DFT results

Compound, Symmetry, Theory, Result
In3AlP2As2, Cmm2, PET-OMAD-S (machine-learned potential), unit-cell volume 405.8 Å³; number of formula units Z 2; volume per atom 25.36 Å³
NiV4S8 (nickel vanadium sulfide), P63/mmc, r2SCAN, unit-cell volume 423.3 Å³; number of atoms in the cell 26